Computed values

C14H12N2Se4 in P-1 | SevenNet-l3i5 (machine-learned potential) (remark: doubtful: it includes the strain energy of another functional's geometry) | formation energy 0.0 eV/atom
orthorhombic GaMgCa in Pmmn | r²SCAN | bulk modulus 41 GPa